Computed values

Compound; Space group; Method; Remark; Mean AM spin splitting at the HSE06 level [eV]
KCu3O4; P4/mmm; a study of an altermagnet's splitting in HSE06 (with r²SCAN's k-mesh correction); -; 0.090
CuFeO(AsO₄); C2/c; a study of an altermagnet's splitting in HSE06 (with r²SCAN's k-mesh correction); -; 0.088
SrCaMnSb2; Pna21; a study of an altermagnet's splitting in HSE06 (with r²SCAN's k-mesh correction); from a coarse k-mesh; 0.019
BeMn₄Se₅; I-4; a study of an altermagnet's splitting in HSE06 (with r²SCAN+rVV10's k-mesh correction); from a coarse k-mesh; 0.037
CsCrF₄; P-62m; a test of r²SCAN+U's magnetic order (no splitting calculated); -; 0.000
NaMn2SbTe; P4/nmm; a test of r²SCAN+rVV10's magnetic order (no splitting calculated); -; 0.000
cobalt ludwigite (Co₃O₂(BO₃)); -; a test of r²SCAN+U's magnetic order (no splitting calculated); -; 0.000
Mg₄Co₂GeO₈; P3m1; a test of r²SCAN+U's magnetic order (no splitting calculated); -; 0.000